Computed values

PET-OMat-S (machine-learned potential) predicts that orthorhombic ZrAuAl (Cmcm) has a highest Γ-point phonon frequency of the simulation cell of 313.0 1/cm.
DFT-PBEsol predicts that orthorhombic Lu₂NiO₄ (Fmmm) has a highest Γ-point phonon frequency of the simulation cell of 812.6 1/cm and a maximum atom-resolved spin moment of 1.143 μ_B.